Computed values

DFT (PBEsol) run on InAlB2P4 in Pmm2, no. 25 finished: cell volume = 132.6 Å³, number of atoms in the cell = 8, volume per atom = 16.58 Å³
DFT (r2SCAN) run on Sn2C in C2/m, no. 12 finished: volume of the conventional unit cell = 1355 Å³, number of formula units Z = 16
DFT (PBEsol) run on NbMoC2 in P-6, no. 174 finished: unit-cell volume (Z = 3) = 128.2 Å³, volume per atom = 10.68 Å³
DFT (r2SCAN) run on Ta4NbMo in P4/mmm, no. 123 finished: cell volume = 105.7 Å³, number of atoms in the cell = 6, volume per atom = 17.61 Å³
DFT (PBE) run on HfTa3Al2C2 in P3m1, no. 156 finished: unit cell volume = 119.8 Å³, number of atoms in the cell = 8, volume per atom = 14.97 Å³
vdW-DF2 run on Zr2N2Se in P-3m1, no. 164 finished: unit cell volume = 82.90 Å³, number of atoms in the cell = 5
DFT (LDA) run on LiSrAs in P-6m2 finished: unit cell volume (Z = 1) = 68.07 Å³
DFT (r2SCAN) run on Ag2GaTlO4 in P-3m1 finished: unit cell volume = 111.9 Å³, number of atoms in the cell = 8
DFT (r2SCAN) run on Na2BaSiO4 in Pnma, no. 62 finished: unit cell volume (32 atoms) = 449.9 Å³
hybrid DFT (HSE06) run on Bi2Sn3Se6 in R-3m, no. 166 finished: cell volume (hexagonal axes) = 948.8 Å³, number of formula units Z = 3
r2SCAN+D3(BJ) run on VPt4Se8Te2 in P3m1, no. 156 finished: cell volume V (Z = 1) = 328.3 Å³
PBEsol+D3 run on Ag2Al2SeS3 in C2, no. 5 finished: conventional cell volume = 337.0 Å³, number of atoms in the cell = 16